DFT results

Within DFT-r2SCAN, breithauptite (NiSb) (space group P6_3/mmc, No. 194) is found to have a 11 component of the elastic stiffness tensor in Voigt notation of 200 GPa, a 12 component of the elastic stiffness tensor in Voigt notation of 103 GPa, a 13 component of the elastic stiffness tensor in Voigt notation of 79.7 GPa, a 33 component of the elastic stiffness tensor in Voigt notation of 202 GPa and a 44 component of the elastic stiffness tensor in Voigt notation of 68.5 GPa.

Within DFT-r2SCAN, PdGaO2 (space group R-3m) is found to have an electrical resistivity of a square nanowire 8 nm wide at 300 K (r2SCAN) of 12.9 μΩ cm.

Within DFT-r2SCAN, hexagonal NaMo3Se3 (space group P6_3/m, No. 176) is found to have a Na-site V_zz of -0.06 ×10²¹ V/m², an EFG asymmetry parameter η at the Na site of 0.00, a magnitude of the Na quadrupole coupling constant of 0.162 MHz, a highest Na NQR frequency of 0.081 MHz, a Mo-site V_zz of -6.53 ×10²¹ V/m² and an EFG asymmetry parameter η at the Mo site of 0.83.

Within DFT-r2SCAN, trigonal Rb3TlCr2O8 (space group P-3m1, No. 164) is found to have an electron DOS effective mass of 8.4 m_e, a conduction band effective density of states N_c at 300 K of 6.1e+20 cm^-3, an energy separation between the two lowest conduction bands of 0.00 eV, an effective hole mass of 5.7 m_e, a DOS effective mass m*_DOS (holes) of 8.7 m_e and a N_V (300 K) of 6.4e+20 cm^-3.

orthorhombic ScRhAl2 (space group Cmcm, No. 63) was studied in DFT-PBEsol, where its shear elastic modulus equals 44 GPa and its Young's modulus equals 118 GPa.

Within WC, dolomite-type BaB2SnO6 is found to have a computed min. direct gap of 4.096 eV.

monoclinic BaMnNpO5 (space group C2/c, No. 15) was studied in r²SCAN+U, where its average Bader charge of Ba equals 1.63 e, its average Bader charge of Mn equals 1.53 e, its average Bader charge of Np equals 2.82 e and its average Bader charge of O equals -1.20 e.

Within r²SCAN and r²SCAN+rVV10, orthorhombic Hg2BeTe3 (space group Cmc2_1, No. 36) (remark: signs depend on the cell's orientation) is found to have an EO coefficient r33 of -10.5 pm/V, an EO coefficient r13 of 5.73 pm/V, an EO coefficient r23 of 5.34 pm/V, an EO coefficient r51 of 4.51 pm/V and an EO coefficient r42 of 4.45 pm/V.

cubic FeCuAl2 (space group Fm-3m, No. 225) was studied in DFT-r2SCAN, where its maximum integrated spin magnetization within an atomic sphere equals 1.85 μ_B.

Within r²SCAN+rVV10, UHBrCl (space group R3m) is found to have an electron DOS effective mass of 12 m_e, a conduction band effective density of states N_c at 300 K of 1.1e+21 cm^-3, an energy offset of the next same-spin conduction band of 0.00 eV, an effective hole mass of 21 m_e, a DOS effective mass m*_DOS (holes) of 18 m_e and a N_V (300 K) of 1.9e+21 cm^-3.

Within DFT-PBEsol, orthorhombic Ca4Mn5CuNi2As8 (space group Fmm2, No. 42) is found to have a computed electronic band gap of 0.00 eV.

cubic BaSnO3 (space group Pm-3m) (at 600 K) was studied in DFT-r2SCAN, where its frequency ω at which the normalized cumulative κ_L reaches 50% equals 90 cm-1 and its frequency ω at which the normalized cumulative κ_L reaches 90% equals 288 cm-1.

HfMoWO8 (space group P3m1) was studied in HSE06+D3, where its computed electronic band gap equals 5.00 eV.

A Zn-on-Te antisite in cubic Zn3BeTe4 (space group P-43m, No. 215) was studied in r²SCAN+rVV10 with HSE06 band edges, where its number of unpaired electrons in the +2 charge state equals 0.00, its number of unpaired electrons in the +1 charge state equals 1, its number of unpaired electrons in the 0 charge state equals 0.00, its number of unpaired electrons in the -1 charge state equals 1 and its number of unpaired electrons in the -2 charge state equals 0.00.

Within r²SCAN with spin–orbit coupling, holes in Sr7Sn(BO3)6 (space group R-3) (remark: The holes are so heavy that they may hop rather than move in bands, which the calculation assumes) is found to have a thermoelectric power at 300 K and a carrier density of 1e+18 cm⁻³ of 783 μV/K, a thermoelectric power at 300 K and a carrier density of 1e+19 cm⁻³ of 584 μV/K, a thermoelectric power at 300 K and a carrier density of 1e+20 cm⁻³ of 386 μV/K and a thermoelectric power at 300 K and a carrier density of 1e+21 cm⁻³ of 189 μV/K.

monoclinic V2Mo4Ge3C3 (space group C2/c, No. 15) was studied in DFT-r2SCAN, where its V/N equals 12.7 A^3/atom.

Within DFT-r2SCAN, tetragonal Cs2InF5 (space group P4/mmm, No. 123) (biaxial ε_∥ = +1.5%, (001) plane) is found to have a V/N of 24.1 A^3/atom.

Within r²SCAN+rVV10, monoclinic NpSnBr5 (space group P2_1/m, No. 11) is found to have a magnetization M of 0.57 μ_B/atom.

Within DFT-r2SCAN, the 193Ir Mössbauer parameters of tetragonal BaRhIrAs2 (space group I-4m2, No. 119) is found to have an Ir isomer shift relative to Ir metal of -0.66 mm/s.

Within DFT-r2SCAN, tetragonal Nb5Ni4P4 (space group I4/m, No. 87) is found to have an ε_2^inter(0.5 eV) of 59, an ε_2^inter(0.75 eV) of 51, an ε_2^inter(1 eV) of 42, an ε_2^inter(1.25 eV) of 33, an ε_2^inter(1.5 eV) of 30 and an ε_2^inter(2 eV) of 22.

Within r²SCAN+rVV10, monoclinic Ba12Pd5Cu (space group C2/m, No. 12) is found to have a worst-axis ρ_0λ of 52.9 ×10⁻¹⁶ Ω m².

triclinic MgMnV5O12 (space group P1, No. 1) was studied in r²SCAN+U, where its average spin moment m_s per Mn site including the moments it induces equals 5 μ_B.

Within r²SCAN+rVV10 and r²SCAN, I-Cu2WS4 (space group I-42m) is found to have a dominant Raman mode frequency of 462 cm-1, a percentage of the total Raman spectral area in the strongest line of 52, an absolute Raman efficiency of the dominant peak of 2900 ×10⁻⁹ per cm per sr, a Raman efficiency summed over all modes of 5700 ×10⁻⁹ per cm per sr and an orientationally averaged clamped-ion permittivity of 6.31.

orthorhombic TaPt3 (space group Pmmn, No. 59) was studied in DFT-r2SCAN, where its bulk elastic modulus equals 284 GPa.

Within r²SCAN with HSE06 band edges, a vacant Ba site in tetragonal BaSm2PtO5 (space group P4/mbm, No. 127) (remark: further charges may be stable) is found to have a zero-phonon line for electron capture in charge state -1 of 3.06 eV, a lattice reorganization energy λ (e⁻ capture, initial q = -1) of 0.71 eV, a mean phonon energy of the q → q − 1 electron-capture transition with q = -1 of 72 meV, a Huang–Rhys factor S (lower bound, electron capture, q = -1) of 9.8, a configuration-coordinate crossing-point barrier for electron capture by the -1 charge state of 1.95 eV and a PL peak position for radiative electron capture by the -1 charge state of 2.35 eV.

A B atom occupying a Ge lattice site in antifluorite Mg2Ge (space group Fm-3m, No. 225) (Δμ at the growth limit of lowest defect ΔH_f) was studied in r²SCAN with HSE06 band edges, where its formation energy at the VBM for charge state 0 equals 1.59 eV and its formation energy at the VBM for charge state -1 equals 1.61 eV.

The (010) surface of K2S2O8 (space group P-1) (ending in O over K) was studied in DFT-r2SCAN, where its shift of the outer O atoms toward the vacuum, relative to the slab midplane equals -0.07 Å.

Within HISS, RbAgO (space group I4/mmm) is found to have a computed E_g (HISS) of 3.44 eV and a computed HISS minimum direct gap minus fundamental gap of 0.00 eV.

Within DFT-r2SCAN, Ba3Ag9In2 (space group Immm) is found to have a worst-axis ρ_0λ of 24.2 ×10⁻¹⁶ Ω m².

Within r²SCAN+rVV10, LaScSb (space group I4/mmm) (no spin) is found to have a computed electronic band gap of 0.00 eV.

Within r²SCAN+U shifted to the HSE06 gap, triclinic LiCoP2O7 (space group P1, No. 1) is found to have an energy at which direct absorption first reaches 1 per micrometre of 3.01 eV, a computed absorption threshold measured from the band-gap energy of 0.02 eV, an energy at which direct absorption first reaches 10 per micrometre of 3.11 eV, an absorption coefficient at 589 nm from direct transitions of 0.00 per μm and an ideal PCE at 0.5 μm absorber thickness (direct transitions only) of 4.5 %.

trigonal La3Ga2AlO9 (space group P-3m1, No. 164) was studied in r²SCAN shifted to the HSE06 gap, where its refractive index extrapolated to infinite wavelength equals 2.08, its optical dielectric constant equals 4.31, its real refractive index (589 nm) equals 2.12, its long-wavelength birefringence equals 0.000, its optical birefringence at 589 nm equals 0.000 and its V-number equals 39.